First-principles data

## barium bismuth oxide Ba₄Bi₂O (space group I4mm)
r2SCAN+rVV10 results
percent a-axis strain at 1% volumetric strain: 0.28
Δc/c_0 in percent at a ΔV/V_0 of 1%: 0.43

## Ba3GeTe5 (space group Pnma)
r2SCAN+rVV10 results
mass per unit volume: 5.51 g/cm³
signed distance to the hull of all other phases (positive above): 35 meV atom⁻¹
crystal binding energy relative to isolated atoms: 4.01 eV/atom

## rubidium lead promethium chloride RbPbPmCl₆ (space group P-31c)
r2SCAN+rVV10 results
energy offset between the first and second valence bands: 0.00 eV

## SrMgGe (space group Pnma), V on Mg's site, in the growth that favours it most
r2SCAN with HSE06 band edges results
E_form (E_F at midgap): 1.04 eV

## Zr₄Nb₂C₃S₃ (space group C2/c)
r2SCAN meta-GGA results
principal component of the electric field gradient at the niobium site: 3.29 ×10²¹ V/m²
EFG asymmetry parameter η at the Nb site: 0.35
absolute value of the nuclear quadrupole coupling constant of niobium: 25.5 MHz
highest-frequency Nb NQR line: 4.20 MHz

## magnesium ruthenium silicide MgRu₄Si₃ (space group P4/mmm)
r2SCAN meta-GGA results
density of states at the Fermi level: 0.41 per eV per atom

## La3Ga5HfO14 (space group P321), at 300 K
r2SCAN meta-GGA results
median mean free path Λ of thermal energy carriers: 6.6 nm
median speed of heat-carrying phonons: 2.2 km s⁻¹
median τ of heat-carrying phonons: 2.6 ps

## 2H-copper aluminum oxide (space group P6₃/mmc), at T = 300 K
r2SCAN meta-GGA results
ω at 50% κ_ph accumulation: 135 cm⁻¹
ω at 90% κ_ph accumulation: 385 cm⁻¹